Q: What does r2SCAN + SOC give for Fe$_{12}$SiB$_5$ (Immm, #71)?
A: The spin part of the magnetisation is 1.82 T.